crystal & space group & functional & result & expt. \\
\hline
perovskite-type SmRh3B & - & r²SCAN & shear modulus μ 87.7 GPa; tensile modulus 228 GPa; Poisson's ratio σ 0.30; mass density 10.5 g cm⁻³; bulk modulus (K) 190 GPa; Ranganathan–Ostoja-Starzewski anisotropy index 0.26 & - \\
tetragonal Cu2 S1 Te1 & P-4m2 & r2SCAN+rVV10 & shear modulus μ 19 GPa; tensile modulus 52 GPa & - \\
Fe4Te3Se & P1 & r2SCAN+rVV10 & shear modulus μ 17.5 GPa; tensile modulus 41.9 GPa; Poisson's ratio σ 0.20; mass density 5.94 g cm⁻³; bulk modulus (K) 21.2 GPa; Ranganathan–Ostoja-Starzewski anisotropy index 1.0 & - \\
triclinic Ba1 Bi1 Hf7 O16 & P1 & r²SCAN & shear modulus μ 81 GPa; tensile modulus 212 GPa & - \\
tetragonal Co1 Cu1 Ti4 & P4/mmm & r²SCAN & shear modulus μ 69.0 GPa; tensile modulus 177 GPa; Poisson's ratio σ 0.29; mass density 5.87 g cm⁻³; bulk modulus (K) 137 GPa; Ranganathan–Ostoja-Starzewski anisotropy index 0.49 & - \\
hexagonal B1 Mg1 Pt2 & P6222 & r²SCAN & shear modulus μ 22.6 GPa; tensile modulus 64.9 GPa; Poisson's ratio σ 0.43; mass density 11.9 g cm⁻³; bulk modulus (K) 163 GPa; Ranganathan–Ostoja-Starzewski anisotropy index 0.20 & - \\
orthorhombic Au3 Pd1 Y4 & Pmm2 & r²SCAN & shear modulus μ 23.9 GPa; tensile modulus 66.0 GPa; Poisson's ratio σ 0.38; mass density 9.31 g cm⁻³; bulk modulus (K) 88.4 GPa; Ranganathan–Ostoja-Starzewski anisotropy index 1.7 & - \\
monoclinic Co2 Gd3 Ge4 & C2/m & r²SCAN & shear modulus μ 58 GPa; tensile modulus 145 GPa & - \\
tetragonal Be1 S5 Zn4 & I-4m2 & r²SCAN & shear modulus μ 40 GPa; tensile modulus 103 GPa & - \\
monoclinic Si1 Y2 & C2/m & r²SCAN & shear modulus μ 41.2 GPa; tensile modulus 101 GPa; Poisson's ratio σ 0.23; mass density 4.42 g cm⁻³; bulk modulus (K) 61.4 GPa; Ranganathan–Ostoja-Starzewski anisotropy index 0.37 & - \\
monoclinic Cd1 Cl2 Cs2 O6 V2 & Cm & r²SCAN & shear modulus μ 15.2 GPa; tensile modulus 37.5 GPa; Poisson's ratio σ 0.24; mass density 3.90 g cm⁻³; bulk modulus (K) 22.6 GPa; Ranganathan–Ostoja-Starzewski anisotropy index 0.66 & - \\
monoclinic C16H12CoO6 & P21/c & r2SCAN+rVV10 & shear modulus μ 13.3 GPa; tensile modulus 34.6 GPa; Poisson's ratio σ 0.30; mass density 1.81 g cm⁻³; bulk modulus (K) 14.9 GPa; Ranganathan–Ostoja-Starzewski anisotropy index 7.9 & - \\
CaHfRh2 & P4/mmm & r²SCAN & shear modulus μ 48.4 GPa; tensile modulus 127 GPa; Poisson's ratio σ 0.31; mass density 9.50 g cm⁻³; bulk modulus (K) 112 GPa; Ranganathan–Ostoja-Starzewski anisotropy index 0.23 & - \\
NiUS3 & Pnma & r²SCAN & shear modulus μ 37.8 GPa; tensile modulus 97.8 GPa; Poisson's ratio σ 0.29; mass density 7.00 g cm⁻³; bulk modulus (K) 72.1 GPa; Ranganathan–Ostoja-Starzewski anisotropy index 0.86 & - \\
Ru14B9 & P63/mmc & r²SCAN & shear modulus μ 165 GPa; tensile modulus 421 GPa & - \\
hexagonal Fe1 Sc6 Te2 & P-62m & r²SCAN & shear modulus μ 42.3 GPa; tensile modulus 106 GPa; Poisson's ratio σ 0.25; mass density 4.86 g cm⁻³; bulk modulus (K) 69.9 GPa; Ranganathan–Ostoja-Starzewski anisotropy index 0.36 & - \\
tetragonal Ge2 Pt7 Sb1 & I4/mmm & r²SCAN & shear modulus μ 52.5 GPa; tensile modulus 145 GPa; Poisson's ratio σ 0.38; mass density 16.3 g cm⁻³; bulk modulus (K) 198 GPa; Ranganathan–Ostoja-Starzewski anisotropy index 1.0 & - \\
cubic Al1 Fe4 W1 & F-43m & r²SCAN & shear modulus μ 103 GPa; tensile modulus 258 GPa; Poisson's ratio σ 0.25; mass density 9.51 g cm⁻³; bulk modulus (K) 174 GPa; Ranganathan–Ostoja-Starzewski anisotropy index 0.20 & - \\
tetragonal As4 Cu2 Mg5 & P-4m2 & r²SCAN & shear modulus μ 37 GPa; tensile modulus 94 GPa & - \\
chalcopyrite BeCN2 & - & r2SCAN+rVV10 & shear modulus μ 309 GPa; tensile modulus 709 GPa & - \\
La4Pd12Ag & Im-3m & r²SCAN & shear modulus μ 25.3 GPa; tensile modulus 70.7 GPa; Poisson's ratio σ 0.40; mass density 9.93 g cm⁻³; bulk modulus (K) 117 GPa; Ranganathan–Ostoja-Starzewski anisotropy index 0.02 & - \\
orthorhombic Al3 Pd2 Sr1 & Cmcm & r²SCAN & shear modulus μ 41.7 GPa; tensile modulus 108 GPa; Poisson's ratio σ 0.30; mass density 5.43 g cm⁻³; bulk modulus (K) 85.4 GPa; Ranganathan–Ostoja-Starzewski anisotropy index 0.67 & - \\
monoclinic Ca1 S8 Zr4 & C2/m & r²SCAN & shear modulus μ 26.1 GPa; tensile modulus 65.6 GPa; Poisson's ratio σ 0.26; mass density 3.47 g cm⁻³; bulk modulus (K) 40.7 GPa; Ranganathan–Ostoja-Starzewski anisotropy index 1.7 & - \\
orthorhombic Hf1 La2 O5 & Cmcm & r²SCAN & shear modulus μ 24.2 GPa; tensile modulus 68.3 GPa; Poisson's ratio σ 0.41; mass density 6.34 g cm⁻³; bulk modulus (K) 127 GPa; Ranganathan–Ostoja-Starzewski anisotropy index 25 & - \\
Cu2CoF8 & P-1 & r2SCAN+U+rVV10 & shear modulus μ 28.7 GPa; tensile modulus 73.9 GPa; Poisson's ratio σ 0.29; mass density 4.36 g cm⁻³; bulk modulus (K) 40.9 GPa; Ranganathan–Ostoja-Starzewski anisotropy index 3.1 & - \\
L21 Pd2TiIn & - & r²SCAN & shear modulus μ 30 GPa; tensile modulus 85 GPa & - \\
tetragonal Co1 Ni1 & P4/nmm & r²SCAN & shear modulus μ 109 GPa; tensile modulus 282 GPa; Poisson's ratio σ 0.29; mass density 9.20 g cm⁻³; bulk modulus (K) 221 GPa; Ranganathan–Ostoja-Starzewski anisotropy index 0.96 & Co1 Ni1 (fcc, Fm-3m): shear modulus = 69.6 GPa, Young's modulus = 183.4 GPa (tensile test) \\
tetragonal Hf2 Ir3 Y1 & P4/mmm & r²SCAN & shear modulus μ 34.6 GPa; tensile modulus 97.3 GPa; Poisson's ratio σ 0.41; mass density 15.4 g cm⁻³; bulk modulus (K) 174 GPa; Ranganathan–Ostoja-Starzewski anisotropy index 5.8 & - \\
tetragonal As1 Mg1 Pd1 & P4/nmm & r²SCAN & shear modulus μ 29.8 GPa; tensile modulus 80.5 GPa; Poisson's ratio σ 0.35; mass density 6.44 g cm⁻³; bulk modulus (K) 87.5 GPa; Ranganathan–Ostoja-Starzewski anisotropy index 0.12 & - \\
tetragonal Ag2 As2 Si1 & I-42d & r²SCAN & shear modulus μ 27.6 GPa; tensile modulus 74.2 GPa; Poisson's ratio σ 0.34; mass density 6.35 g cm⁻³; bulk modulus (K) 77.7 GPa; Ranganathan–Ostoja-Starzewski anisotropy index 0.50 & - \\
orthorhombic Ir1 Ni1 Sc1 Zn1 & Pmmm & r²SCAN & shear modulus μ 70.0 GPa; tensile modulus 184 GPa; Poisson's ratio σ 0.32; mass density 10.6 g cm⁻³; bulk modulus (K) 168 GPa; Ranganathan–Ostoja-Starzewski anisotropy index 0.69 & - \\
hexagonal Cl3 K1 Ni1 & P63cm & r2SCAN+U & shear modulus μ 9.1 GPa; tensile modulus 23.9 GPa; Poisson's ratio σ 0.31; mass density 2.81 g cm⁻³; bulk modulus (K) 20.8 GPa; Ranganathan–Ostoja-Starzewski anisotropy index 1.3 & - \\